DFT results

compound  symmetry  case  functional  result
rhombohedral CaZn2Si  R-3m  -  PET-MAD-S 1.6 (machine-learned potential)  lowest optical phonon at the zone centre (negative if imaginary) 33.79 cm⁻¹
monoclinic Sr3NF3  P2_1/m  -  r2SCAN meta-GGA  lowest optical phonon at the zone centre (negative if imaginary) 57.07 cm⁻¹
trigonal Mg2Al2S2Se3  P-3m1  -1.5% [1-100] uniaxial strain  r2SCAN+D3(BJ)  lowest optical phonon at the zone centre (negative if imaginary) 39.18 cm⁻¹
monoclinic LaHfN2I  P2_1/m  external pressure of 2 GPa  DFT (PBEsol)  lowest optical phonon at the zone centre (negative if imaginary) 54.16 cm⁻¹
tetragonal Nb2MoWS10  P-4m2  -  PET-OMAD-S (machine-learned potential)  lowest optical phonon at the zone centre (negative if imaginary) -52.74 cm⁻¹
tetragonal CsAgPo  P4/nmm  (001) in-plane biaxial strain of +1%  PET-MAD-S 1.6 (machine-learned potential)  lowest optical phonon at the zone centre (negative if imaginary) 17.41 cm⁻¹
tetragonal LaSiAl3  I4mm  -  DFT (PBEsol)  lowest optical phonon at the zone centre (negative if imaginary) 128.5 cm⁻¹; resistivity from phonons at 300 K (in the basal plane) 28.29 μΩ cm; resistivity from phonons at 300 K (along c) 19.14 μΩ cm; electron-phonon coupling constant λ 0.550; electrons' mean free path at 300 K 6.949 nm
tetragonal Na2InPS4  I-42m  -  PET-OMat-S (machine-learned potential)  lowest optical phonon at the zone centre (negative if imaginary) -35.10 cm⁻¹